Simulation summary

When CaPo (Fm3̄m) is calculated with HSE06, the calculated energy band gap is 2.07 eV.